Simulation summary

[MACE-MPA-0 (machine-learned potential)] Pb₂CdSnS₄ [P2/m]: volume of the unit cell = 198.7 Å³, number of formula units Z = 1